Calculations on Ta vacancy in TlTaS3 [Pnma] (in the growth that favours it most) with r²SCAN with HSE06 band edges (remark: further charges may be stable) yield a formation energy with Fermi level in mid gap of 1.13 eV.
With r²SCAN+rVV10 with HSE06 band edges, we obtain for a hydrogen interstitial in As2 Ba1 Ga2 [P2_1/c, #14] (optimal growth conditions for forming the defect) a formation energy with Fermi level in mid gap of 1.48 eV.
With r²SCAN with HSE06 band edges, we obtain for a vacant beryllium site in Be1 Mg1 P4 Sn2 [I-4, #82] (optimal growth conditions for forming the defect) a formation energy with Fermi level in mid gap of 2.01 eV.
With r²SCAN with HSE06 band edges, we obtain for interstitial H in Mg5CdO6 [C2/m] (in the growth that favours it most) a formation energy with Fermi level in mid gap of 1.69 eV.